Simulation summary

We ran HSE06 with r²SCAN's spin-orbit shift on a BiOCl/MgPSe3 van der Waals heterostructure and found that its calculated Eg(bottom layer) is 3.04 eV and its calculated Eg(top layer) is 3.51 eV.

We ran HSE06 with r²SCAN's spin-orbit shift on a GeS/PbI2 van der Waals heterostructure and found that its calculated Eg(bottom layer) is 2.54 eV and its calculated Eg(top layer) is 2.38 eV.

When an InOBr/SbI3 van der Waals heterostructure is calculated with HSE06 with r²SCAN's spin-orbit shift, the calculated Eg(bottom layer) is 2.42 eV and the calculated Eg(top layer) is 3.65 eV.

When PtS2 on HfS2 is calculated with HSE06 with r²SCAN's spin-orbit shift, the calculated Eg(bottom layer) is 2.007 eV and the calculated Eg(top layer) is 2.621 eV.

We ran HSE06 with r²SCAN's spin-orbit shift on a MoSe2/MoSi2N4 van der Waals heterostructure and found that its calculated Eg(bottom layer) is 2.40 eV and its calculated Eg(top layer) is 1.79 eV.

When a MoTe2/WSi2N4 van der Waals heterostructure is calculated with HSE06 with r²SCAN's spin-orbit shift, the calculated Eg(bottom layer) is 2.730 eV and the calculated Eg(top layer) is 1.367 eV.

When CdPSe3 on WSTe is calculated with HSE06 with r²SCAN's spin-orbit shift, the calculated Eg(bottom layer) is 1.65 eV and the calculated Eg(top layer) is 2.37 eV.

We ran HSE06 with r²SCAN's spin-orbit shift on a PtSeS/BiTeCl van der Waals heterostructure and found that its calculated Eg(bottom layer) is 1.54 eV and its calculated Eg(top layer) is 2.11 eV.

When ZrSeS on MoS2 is calculated with HSE06 with r²SCAN's spin-orbit shift, the calculated Eg(bottom layer) is 2.074 eV and the calculated Eg(top layer) is 1.376 eV.

We ran HSE06 with r²SCAN's spin-orbit shift on an YOI/BiTeI van der Waals heterostructure and found that its calculated Eg(bottom layer) is 1.17 eV and its calculated Eg(top layer) is 4.44 eV.

We ran HSE06 with r²SCAN's spin-orbit shift on BiOBr on PtO2 and found that its calculated Eg(bottom layer) is 3.43 eV and its calculated Eg(top layer) is 3.08 eV.

We ran HSE06 with r²SCAN's spin-orbit shift on a MgBr2/SnSe van der Waals heterostructure and found that its calculated Eg(bottom layer) is 1.51 eV and its calculated Eg(top layer) is 5.90 eV.

When BN on WTeS is calculated with HSE06 with r²SCAN's spin-orbit shift, the calculated Eg(bottom layer) is 1.65 eV and the calculated Eg(top layer) is 5.65 eV.

We ran HSE06 with r²SCAN's spin-orbit shift on a MoSeTe/WTe2 van der Waals heterostructure and found that its calculated Eg(bottom layer) is 1.14 eV and its calculated Eg(top layer) is 1.59 eV.

When a Bi2Te2S/TiNBr van der Waals heterostructure is calculated with HSE06 with r²SCAN's spin-orbit shift (remark: unreliable, as it has next to no gap), the calculated Eg(bottom layer) is 1.60 eV.

We ran HSE06 with r²SCAN's spin-orbit shift on HfSSe on GaS and found that its calculated Eg(bottom layer) is 3.30 eV and its calculated Eg(top layer) is 1.41 eV.